PbZr3O8 in I-42m was studied in r2SCAN meta-GGA, where its bulk/shear modulus ratio equals 3.82, its longitudinal acoustic velocity equals 5.79 km s⁻¹, its transverse wave speed cT equals 2.55 km s⁻¹, its mean sound speed equals 2.88 km s⁻¹, its ΘD equals 377 K and its minimal lattice thermal conductivity (k_min) equals 1.2 W m-1 K-1.
CaCuMnTe3 in P21/m, No. 11 was studied in r²SCAN+rVV10, where its calculated band gap equals 0.00 eV.
Within r²SCAN+rVV10, LiMnO4·3H2O in P63mc, No. 186 is found to have a Mn quadrupolar coupling constant CQ (absolute value) of 2.41 MHz, a maximum manganese nuclear quadrupole resonance (NQR) frequency of 0.723 MHz, an electric field gradient Vzz at H of 3.87 ×10²¹ V/m², a (Vxx − Vyy)/Vzz at the H site of 0.12, a H quadrupolar coupling constant CQ (absolute value) of 0.267 MHz and a maximum hydrogen nuclear quadrupole resonance (NQR) frequency of 0.208 MHz.
Within r2SCAN meta-GGA, ordered BeHg0.5Zn0.5S2 in R3m, No. 160 is found to have a formation energy from the elements of -0.82 eV/atom.
Within r2SCAN meta-GGA, CaS3O10 in P21/c, No. 14 is found to have a high-frequency edge of the phonon DOS of 1429 cm^-1, a highest long-wavelength LO phonon frequency ωLO of 1429 cm^-1, a mean phonon frequency of 524 cm^-1, a Debye characteristic temperature from the first moment of the phonon spectrum of 1006 K, a widest gap in the phonon density of states of 211 cm^-1 and a vibrational zero-point energy of 97.5 meV atom⁻¹.
CaS3 (calcium trisulfide) in P-421m, No. 113 was studied in r2SCAN meta-GGA, where its bulk modulus B equals 45 GPa.
Within r2SCAN meta-GGA, TaV2W2 in R-3m, No. 166 is found to have an electric field gradient Vzz at Ta of 3.24 ×10²¹ V/m², a (Vxx − Vyy)/Vzz at the Ta site of 0.00, a Ta quadrupolar coupling constant CQ (absolute value) of 248 MHz, a maximum tantalum nuclear quadrupole resonance (NQR) frequency of 53.2 MHz, an electric field gradient Vzz at V of 0.41 ×10²¹ V/m² and a (Vxx − Vyy)/Vzz at the V site of 0.00.
NbNi2 in Immm, No. 71 was studied in DFT (PBEsol), where its resistivity ρ at 300 K equals 18.1 μΩ·cm.
SrBi6O4(PO4)4 in P-1 was studied in r²SCAN shifted to the HSE06 gap, where its long-wavelength refractive index equals 2.01, its optical permittivity ε_opt equals 4.04, its refractive index n (λ = 589 nm) equals 2.06, its birefringence in the long-wavelength limit equals 0.046, its optical birefringence at 589 nm equals 0.051 and its Abbe number (νd) equals 32.
Ba2SrRuSe6 in I4/m, No. 87 was studied in DFT (PBEsol), where its lowest optical phonon frequency at Γ (imaginary shown as negative) equals -109.8 cm^-1.
Within r2SCAN meta-GGA, PtHg4 in Im-3m, No. 229 is found to have an Im ε_inter at ħω = 0.5 eV of 5.0, an Im ε_inter at ħω = 0.75 eV of 16, an Im ε_inter at ħω = 1 eV of 28, an Im ε_inter at ħω = 1.25 eV of 35, an Im ε_inter at ħω = 1.5 eV of 37 and an Im ε_inter at ħω = 2 eV of 23.
Na2BiScS4 in P2/m, No. 10 was studied in r²SCAN shifted to the HSE06 gap with spin–orbit coupling, where its long-wavelength refractive index equals 2.62, its optical permittivity ε_opt equals 6.87, its refractive index n (λ = 589 nm) equals 2.89, its birefringence in the long-wavelength limit equals 0.318, its optical birefringence at 589 nm equals 0.476 and its threshold energy for direct absorption of 1 per micrometer equals 2.63 eV.
Within PET-OMat-S+D3(BJ) (machine-learned potential), a freestanding sheet of BaSeS in Cmcm, No. 63 (3 layers) is found to have a cleavage energy of 0.50 J m⁻².
Within r2SCAN meta-GGA, Ca3Pd7P4 in C2/m, No. 12 is found to have a Pd 4d orbital occupancy per atom of 9.3, a DOS-weighted average of E − EF over occupied Pd 4d states of -3.45 eV, a P 3p orbital occupancy per atom of 4.0 and a DOS-weighted average of E − EF over occupied P 3p states of -4.07 eV.
Within r2SCAN meta-GGA, BaTa2O3(PO4)2 in R-3m, No. 166 is found to have a C11 of 215 GPa, a C12 of 77.1 GPa, a C13 of 42.8 GPa, a C33 of 102 GPa, a C44 of 51.1 GPa and a C14 of 18.3 GPa.
Within r²SCAN+rVV10, NaLa6OsI12 in R-3, No. 148 is found to have a magnetic moment of 0.00 Bohr magnetons per atom.